First-principles data

Compound & Space group & Theory & Remark & Maximum zone-center phonon frequency (no LO-TO splitting) [cm-1] \\
\hline
intermetallic NiCu$_3$Ag$_2$ & #164 & MACE-MPA-0 (machine-learned potential) & without LO-TO splitting & 245 \\